* PbFCl-type yttrium oxychloride, absolute temperature 600 K: r²SCAN lattice thermal conductivity 2.7 W m-1 K-1, isotopically pure κ$_{ph}$ 2.7 W m-1 K-1, phonon thermal conductivity κ$_{ph}$ in grains of size 100 nm 2.4 W m-1 K-1, phononic thermal diffusivity 1.1 mm²/s, isochoric volumetric heat capacity 2.35 MJ/(m³ K), heat-capacity-weighted anharmonic linewidth (% of frequency) 5.6
* (11-22)-oriented hexagonal B1 Pt2 Sc1 surface in #180: r²SCAN E$_{surf}$ 1.9 J m⁻²
* tetragonal Ca2 F6 Sr1 in #139, n-type conduction: HSE06 with spin–orbit coupling thermopower at 900 K for a doping level of 1e+18 cm⁻³ -564 uV/K, thermopower at 900 K for a doping level of 1e+19 cm⁻³ -367 uV/K, thermopower at 900 K for a doping level of 1e+20 cm⁻³ -180 uV/K
* monoclinic Ag3 Mg2 Pd4 in #12: r²SCAN mean atoms-in-molecules (AIM) basin volume for Mg 5.7 Å³, mean atoms-in-molecules (AIM) basin volume for Pd 19.7 Å³, mean atoms-in-molecules (AIM) basin volume for Ag 18.0 Å³
* tetragonal O1 Sc1 Zn1 Zr2 in #123: r²SCAN resistivity–mean free path product along the worst axis 18.9 ×10⁻¹⁶ Ω m²
* (102)-oriented melilite-type Ba$_2$CoSi$_2$O$_7$ surface: r²SCAN E$_{surf}$ 0.9 J m⁻²
* amorphous Al$_2$O$_3$-doped ZnO (22 mol% Al$_2$O$_3$): r2SCAN with HSE06's shift (remark: a learned potential made the glass) real part of the refractive index at 633 nm 1.817
* rhombohedral O8 Pb1 Sr1 U2 in #166: r²SCAN V$_{zz}$ at the Sr nucleus -2.31 ×10²¹ V/m², electric field gradient asymmetry η at the strontium nucleus 0.00, modulus of the strontium nuclear quadrupole coupling e²Qq/h 17.0 MHz, highest Sr NQR frequency 2.84 MHz, V$_{zz}$ at the Pb nucleus 0.167 ×10²¹ V/m², electric field gradient asymmetry η at the lead nucleus 0.00
* Fr4CuSi2O7 in P-1: r²SCAN cell volume per atom 22 Å³ per atom
* orthorhombic Ge4 Pt4 Y3 in #71: r²SCAN volume-normalised absorption cross-section of a small spherical particle in water over 400–700 nm 11 μm²/μm³, volume-normalised absorption cross-section of a small spherical particle in water over 700–1350 nm 4.3 μm²/μm³
* hexagonal H3 N1 O6 Ra2 in #189: r²SCAN in-plane electron effective mass m*$_{ab}$ 14 mₑ, m$_e$*[001] 3.9 mₑ
* orthorhombic Ca3 O7 Sn2 in #62: r²SCAN formation enthalpy -2.6 eV per atom